Simulation summary

| Crystal | Symmetry | System | Theory | Result |
|---|---|---|---|---|
| Co9ZnGa2 | P4/mmm | - | PBEsol+SOC | density of states within about 0.4 eV of the Fermi energy 1.440 states/eV per atom; maximum local spin moment 1.545 μ_B; maximum on-site orbital magnetic moment (absolute value) 0.117 μ_B |
| Ba2Au3Sn4Ge | P-4m2 | neutral Va(Ba) defect, calculated in a cell of 30 atoms | r2SCAN+D3(BJ)+SOC | density of states within about 0.4 eV of the Fermi energy 0.397 states/eV per atom |
| perovskite LiNiH3 | - | - | BEEF-vdW | density of states within about 0.4 eV of the Fermi energy 0.166 states/eV per atom |
| RuNiCu | P3m1 | neutral Ni-on-Cu antisite, 27-atom cell | hybrid DFT (HSE06) | density of states within about 0.4 eV of the Fermi energy 0.735 states/eV per atom |
| V8W | I4/mmm | Mn(V) defect (14-fold site), 1/24 substitution | BEEF-vdW | density of states within about 0.4 eV of the Fermi energy 1.388 states/eV per atom |
| B20 PtAl | P213 | Mn substituting for Pt, 1 in 16 | DFT (r2SCAN) | density of states within about 0.4 eV of the Fermi energy 0.172 states/eV per atom; spin polarisation of the electronic states near the Fermi level -36.10 %; net spin magnetisation per cell 4.05 μ_B; maximum local spin moment 3.702 μ_B |
| V3TaNb2C6 | P-1 | - | EV93 | density of states within about 0.4 eV of the Fermi energy 0.451 states/eV per atom |
| TiNb12Al3 | Pmmm | neutral Al(Nb) defect (site 4 of 5), calculated in a cell of 32 atoms | hybrid DFT (HSE06) | density of states within about 0.4 eV of the Fermi energy 0.791 states/eV per atom |